DFT results

We ran DFT-r2SCAN on CoGaAl₂ [Cmcm] ((010) plane strained biaxially by -2%) and found that its V/N is 13 Å^3/atom.